Simulation summary

GeSbTe (space group Pnna) | r2SCAN+rVV10 | me*[001] 0.27 m₀ | me* along a 0.39 m₀ | electron mass parallel to the b-axis 0.83 m₀
CsTcO4 (space group Pnma) | r2SCAN + spin-orbit coupling | valence-band spin-splitting energy 0.00 meV | linear-in-k valence-band spin-splitting parameter 0.00 eV Å | spin splitting of the conduction band 0.00 meV | linear spin-splitting coefficient of the conduction band 0.00 eV Å
Nb3P6TeO24 (space group R3) | r2SCAN shifted to the HSE06 gap | refractive index extrapolated to infinite wavelength 2.09 | optical dielectric constant 4.36 | n(589 nm) 1.65 | birefringence in the long-wavelength limit 0.211 | birefringence Δn at 589 nm 0.321 | energy at which direct absorption first reaches 1 per micrometre 1.12 eV
PbAs2O6 (space group P-31m), molybdenum replacing arsenic (Mo(As)) | r2SCAN with HSE06 band edges | zero-phonon line (ZPL) for electron capture at q = +1 2.20 eV | relaxation energy for electron capture in charge state +1 0.77 eV | mean energy of the phonons coupled to electron capture by a center of charge +1 66 meV | S (Huang–Rhys, lower bound) for e⁻ capture at q = +1 11.6 | classical electron capture barrier ΔEb (initial charge +1) 0.67 eV | PL peak position for radiative electron capture by the +1 charge state 1.44 eV